Simulation summary

Task: estimate the r²SCAN result for KNaTiGeO5 [Cmme, orthorhombic].
Answer: self-trapping energy E_ST for electrons 1.11 eV, electron polaron level depth (E_CBM − ε_pol) 2.36 eV and energy gain from electron self-localization on a metal or metalloid atom 1.11 eV

Task: estimate the r²SCAN result for lakargiite (CaZrO3).
Answer: self-trapping energy E_ST for electrons 0.04 eV, electron polaron level depth (E_CBM − ε_pol) 0.78 eV and energy gain from electron self-localization on a metal or metalloid atom 0.04 eV